Simulation summary

Task: estimate the r2SCAN result for V$_{6}$Fe$_{3}$B (space group Cmcm, orthorhombic).
Answer: total magnetic moment per formula unit 0.76 Bohr magnetons